Simulation summary

crystal  symmetry  case  method  remark  result
monoclinic MnAgNaCl6  No. 5  -  r2SCAN+U+rVV10  -  energy above the hull (EAH) 22 meV/atom; theoretical density 3.10 g/cm³
triclinic C26H36MnN2O14  No. 2  -  HSE06 hybrid DFT  -  computed smallest valence-to-conduction band separation at the same k-point 4.03 eV
monoclinic Cu2Ba2P2Te2O13  No. 15  -  r2SCAN meta-GGA  -  K/G 2.35; speed of longitudinal sound waves 4.38 km/s; S-wave velocity V_S 2.28 km/s; average acoustic velocity 2.55 km/s; Debye temperature (Θ_D) 315 K; minimum lattice thermal conductivity κ_min 0.86 W/m-K
tetragonal GaNi2FeN  No. 123  -  r2SCAN+SOC  -  m_orb(Ni) for M ∥ c 0.010 μ_B; m_orb(N) for M ∥ c 0.000 μ_B; Ni orbital moment for magnetization along the a axis 0.010 μ_B; N orbital moment for magnetization along the a axis 0.003 μ_B
orthorhombic AgRb2BrF3  No. 38  -  r2SCAN meta-GGA  -  mean Bader charge on rubidium atoms 0.90 e; mean Bader charge on silver atoms 0.95 e; mean Bader charge on bromine atoms -0.50 e; mean Bader charge on fluorine atoms -0.75 e
monoclinic tricalcium disilicate  No. 14  Si 2p3/2 core level  HSE06 hybrid DFT  -  E_B referred to the valence-band maximum (VBM) 98.23 eV
monoclinic B2Te3  No. 9  non-spin-polarized  r2SCAN+rVV10  -  volume 22.2 Å^3/atom
monoclinic UPb2K3Se6  No. 12  -  HSE06 hybrid DFT  -  computed bandgap energy 1.87 eV
melt-quenched amorphous O66.67Zr33.33  -  Cu-for-Zr substitution (Cu_Zr), site average, E_F − E_V = 0, elemental references: fcc Cu, omega-phase Zr  r2SCAN meta-GGA  the same calculation in HSE06 failed its lab check; a learned potential made the glass  formation energy for q = 0 11.09 eV; formation energy for q = -1 11.47 eV; formation energy for q = -2 12.66 eV; formation energy for q = -3 15.33 eV
trigonal Cd2MgS2Te  No. 156  3 GPa  r2SCAN meta-GGA  -  wavenumber of the lowest-lying optical phonon at the Brillouin zone centre (negative if imaginary) 27.43 cm⁻¹
cubic CrTi3O  No. 221  -  PBEsol+DMFT at 600 K with a fixed double counting, paramagnetic  -  gap in the paramagnetic DMFT spectral function 0.0 eV; instantaneous local moment (DFT+DMFT) 3.34 μ_B; long-time local moment from DMFT 2.79 μ_B
Ag2CdSnTe2Se2  C2  -  r2SCAN+rVV10  -  K_0 46 GPa
trigonal HfSrTeO6  No. 163  for T = 600 K  r2SCAN meta-GGA  -  third-order force as a percentage of the second-order force for classical thermal displacements 19; % of heat-carrying phonon scattering from 4ph processes 9; percentage of κ_lat carried by phonon coherences 11
triclinic V2Li6OF11  No. 1  -  r2SCAN+U  -  T_CW 134 K
monoclinic Ga3MnTi6  No. 11  -  r2SCAN meta-GGA  -  Ti–Mn nearest-neighbor distance 2.53 Å; Ti–Ga nearest-neighbor distance 2.61 Å; Ti–Ti nearest-neighbor distance 2.73 Å
cubic GaCuIrMn  No. 216  -  r2SCAN meta-GGA  -  Ir–Cu nearest-neighbor distance 2.59 Å; Mn–Ga nearest-neighbor distance 2.59 Å
monoclinic HfInCuTe3  No. 11  -  r2SCAN+rVV10  -  computed smallest valence-to-conduction band separation at the same k-point 0.41 eV; computed band gap including spin-orbit coupling 0.14 eV
monoclinic Ba3Si2As4  No. 15  -  r2SCAN+rVV10 shifted to the HSE06 gap  -  n_∞ 3.39; high-frequency relative permittivity 11.5; n(589 nm) 3.89; Δn(λ → ∞) 0.335; Δn at 589 nm 0.814; direct optical absorption onset E_onset at 1 μm⁻¹ 0.96 eV
Sc3SbTe3  I4132  -  r2SCAN+rVV10  -  modulus of the antimony nuclear quadrupole coupling e²Qq/h 3.60 MHz; highest zero-field quadrupole resonance frequency of the Sb nuclei 1.08 MHz; V_zz at the Te nucleus 4.21 ×10²¹ V/m²; Te quadrupolar asymmetry parameter η_Q 0.16
trigonal Zn3BeS4  No. 156  -  r2SCAN meta-GGA  -  formation enthalpy -1.02 eV atom⁻¹
parkerite-type Bi2Rh3S2  -  -  r2SCAN meta-GGA  -  K_0 70 GPa
tetragonal Ag2Cs3Br7  No. 139  -  r2SCAN+rVV10  -  formation enthalpy -1.26 eV atom⁻¹
monoclinic NiZn2F6  No. 12  -  r2SCAN+U shifted to the HSE06 gap  -  n_∞ 1.51; high-frequency relative permittivity 2.27; n(589 nm) 1.52; Δn(λ → ∞) 0.022; Δn at 589 nm 0.024; Abbe number 72
monoclinic Zn2CaCs2O4  No. 12  -  r2SCAN meta-GGA  -  energy offset between the first and second valence bands 0.00 eV
Hg5SnSe4Te2  Pmm2  -  PET-OMAD-S (machine-learned potential)  -  volume 25.2 Å^3/atom
InSe(0001) (P-6m2) on top of ScVO4(100) (I4_1/amd)  -  -  r2SCAN+rVV10 with HSE06 band edges  -  valence band offset E_v(InSe) − E_v(ScVO4) 3.35 eV; conduction band offset E_c(InSe) − E_c(ScVO4) 0.31 eV
corundum-type Ta2Mg4O9  -  (0001)-plane biaxial strain: -0.75%  B3LYP  -  computed minimum direct band gap 6.346 eV
trigonal SnFe5  No. 164  -  r2SCAN meta-GGA  -  K_0 147 GPa
monoclinic Ni2SbTe3  No. 12  -  r2SCAN meta-GGA  -  volume 22.9 Å^3/atom
orthorhombic Zn5Rb2Sb4  No. 63  -  r2SCAN+rVV10  -  V_zz at the Rb nucleus 3.90 ×10²¹ V/m²; Rb quadrupolar asymmetry parameter η_Q 0.27; modulus of the rubidium nuclear quadrupole coupling e²Qq/h 12.6 MHz; highest zero-field quadrupole resonance frequency of the Rb nuclei 6.38 MHz
2H-tin disulfide  -  Sb-for-Sn substitution (Sb_Sn), under the most favorable growth conditions for the defect  r2SCAN+rVV10 with HSE06 band edges  -  energy of formation for net charge +1 with the electron chemical potential at the VBM -1.05 eV; energy of formation for net charge 0 with the electron chemical potential at the VBM 0.48 eV; energy of formation for net charge -1 with the electron chemical potential at the VBM 2.22 eV
triclinic thallium carbodiimide  No. 2  -  r2SCAN+rVV10 shifted to the HSE06 gap  -  n_∞ 2.60; high-frequency relative permittivity 6.78; n(589 nm) 2.95; Δn(λ → ∞) 0.541; Δn at 589 nm 0.739; direct optical absorption onset E_onset at 1 μm⁻¹ 2.60 eV